DFT results

* Li₃PdH₄ in P-6m2, no. 187: PBEsol total magnetic moment 0.00 μB/formula unit
* Rb₂Ba₂SeS₂ in R-3m, no. 166: HSE06 total magnetic moment 0.00 μB/formula unit